NaAg₂IrCl₈ (P2/m)
functional: r2SCAN+rVV10
Vzz at the Na nucleus: 0.52 ×10²¹ V/m²
quadrupole asymmetry parameter for sodium: 0.01
size of the Na NMR quadrupolar coupling CQ: 1.32 MHz
position of the highest-frequency peak in the sodium NQR spectrum: 0.660 MHz
Vzz at the Ag nucleus: -5.19 ×10²¹ V/m²

Zr₃MoMn₈ (P1)
functional: r²SCAN
Vzz at the Mo nucleus: 3.15 ×10²¹ V/m²
quadrupole asymmetry parameter for molybdenum: 0.31
size of the Mo NMR quadrupolar coupling CQ: 1.68 MHz
position of the highest-frequency peak in the molybdenum NQR spectrum: 0.494 MHz

Sr₅Ga₂As₆ (Pbam)
functional: r2SCAN+rVV10
Vzz at the Ga nucleus: 7.08 ×10²¹ V/m²
quadrupole asymmetry parameter for gallium: 0.06
size of the Ga NMR quadrupolar coupling CQ: 29.3 MHz
position of the highest-frequency peak in the gallium NQR spectrum: 14.7 MHz

LaInO₃ (P6₃/mmc)
functional: r²SCAN
Vzz at the La nucleus: 20.4 ×10²¹ V/m²
quadrupole asymmetry parameter for lanthanum: 0.00
size of the La NMR quadrupolar coupling CQ: 102 MHz
position of the highest-frequency peak in the lanthanum NQR spectrum: 21.8 MHz
Vzz at the In nucleus: -16.8 ×10²¹ V/m²
quadrupole asymmetry parameter for indium: 0.00

BaIrP (P2₁3)
functional: r²SCAN
Vzz at the Ba nucleus: -7.29 ×10²¹ V/m²
quadrupole asymmetry parameter for barium: 0.00
size of the Ba NMR quadrupolar coupling CQ: 41.6 MHz
position of the highest-frequency peak in the barium NQR spectrum: 20.8 MHz
Vzz at the P nucleus: 2.45 ×10²¹ V/m²
quadrupole asymmetry parameter for phosphorus: 0.00

TiIr₄Zn₂Ge (P4/mmm)
functional: r²SCAN
Vzz at the Ti nucleus: 0.04 ×10²¹ V/m²
Vzz at the Ge nucleus: -0.63 ×10²¹ V/m²
quadrupole asymmetry parameter for germanium: 0.00

FeCuAl₂ (P4/mmm)
functional: r²SCAN
Vzz at the Fe nucleus: 2.93 ×10²¹ V/m²
quadrupole asymmetry parameter for iron: 0.00
Vzz at the Cu nucleus: -2.64 ×10²¹ V/m²
quadrupole asymmetry parameter for copper: 0.00
size of the Cu NMR quadrupolar coupling CQ: 14.0 MHz
position of the highest-frequency peak in the copper NQR spectrum: 7.02 MHz

Ca2Pt3Au4 (Fmmm)
functional: r²SCAN
Vzz at the Ca nucleus: 1.02 ×10²¹ V/m²
quadrupole asymmetry parameter for calcium: 0.46
size of the Ca NMR quadrupolar coupling CQ: 1.01 MHz
position of the highest-frequency peak in the calcium NQR spectrum: 0.212 MHz

Hf₃Fe₈Al (R3m)
functional: r²SCAN
Vzz at the Al nucleus: -0.09 ×10²¹ V/m²
quadrupole asymmetry parameter for aluminum: 0.00
size of the Al NMR quadrupolar coupling CQ: 0.327 MHz
position of the highest-frequency peak in the aluminum NQR spectrum: 0.098 MHz

Rh₂PtGe₄ (C2/m)
functional: r²SCAN
Vzz at the Rh nucleus: 6.16 ×10²¹ V/m²
quadrupole asymmetry parameter for rhodium: 0.84

Rb₃CeY₃Se₈ (R3̄m)
functional: r2SCAN+rVV10
Vzz at the Y nucleus: 1.36 ×10²¹ V/m²
quadrupole asymmetry parameter for yttrium: 0.08

RuRh₂Pt (P4/mmm)
functional: r²SCAN
Vzz at the Ru nucleus: -1.74 ×10²¹ V/m²
quadrupole asymmetry parameter for ruthenium: 0.00
size of the Ru NMR quadrupolar coupling CQ: 19.4 MHz
position of the highest-frequency peak in the ruthenium NQR spectrum: 5.82 MHz
Vzz at the Rh nucleus: 0.27 ×10²¹ V/m²
quadrupole asymmetry parameter for rhodium: 0.00

YMgPd₅Si₂ (P4/mmm)
functional: r²SCAN
Vzz at the Si nucleus: -1.58 ×10²¹ V/m²
quadrupole asymmetry parameter for silicon: 0.00

C₂₆H₂₄CoN₁₀O₄S₄ (P1̄)
functional: r2SCAN+rVV10
Vzz at the Co nucleus: -13.5 ×10²¹ V/m²
quadrupole asymmetry parameter for cobalt: 0.76
size of the Co NMR quadrupolar coupling CQ: 137 MHz
position of the highest-frequency peak in the cobalt NQR spectrum: 27.5 MHz

KBePO₄ (Pna2₁)
functional: r²SCAN
Vzz at the K nucleus: 2.01 ×10²¹ V/m²
quadrupole asymmetry parameter for potassium: 0.71
size of the K NMR quadrupolar coupling CQ: 2.94 MHz
position of the highest-frequency peak in the potassium NQR spectrum: 1.59 MHz
Vzz at the Be nucleus: 0.093 ×10²¹ V/m²
quadrupole asymmetry parameter for beryllium: 0.38

Sc₃WFe₈ (R3m)
functional: r²SCAN
Vzz at the W nucleus: -3.81 ×10²¹ V/m²
quadrupole asymmetry parameter for tungsten: 0.00